VNaF₃ [Fddd, #70] / r²SCAN+rVV10 / cell volume V 1030 Å³ / number of atoms in the cell 80
Ga₃Mg [I-42d, #122] / r²SCAN+rVV10 / cell volume V 305.6 Å³ / number of formula units Z 4
NiTa₈ [I4/mmm, #139] / PET-OMat-S (machine-learned potential) / cell volume V (Z = 2) 314.4 Å³
L10 FeNi [P4/mmm, #123] / MEAM (force field) / cell volume V (Z = 1) 23.02 Å³
LiCuHfBr6 [R3] / optB88-vdW / cell volume V (hexagonal axes, 27 atoms) 731.5 Å³
AlSc₄YN₆ [P4mm, #99] / DFT-PBEsol / cell volume V 137.0 Å³ / number of formula units Z 1 / volume per atom 11.42 Å³
ordered Mg₀.₅Zn₀.₅S₀.₅Se₀.₂₅Te₀.₂₅ [Pm, #6] / DFT (r2SCAN) / cell volume V (8 atoms) 193.9 Å³ / volume per atom 24.24 Å³
AlO(NO3) [P61] / DFT (r2SCAN) / cell volume V 531.4 Å³ / number of atoms in the cell 36